Calculated properties

formula; space group; functional; result
Ni5Mn4Al6Ge3O24; Cm; r²SCAN; "cell volume 841.7 Å³; number of formula units Z 2"
Cs3TaSe4; I-42m; r²SCAN; "unit cell volume 822.7 Å³; number of atoms in the cell 16"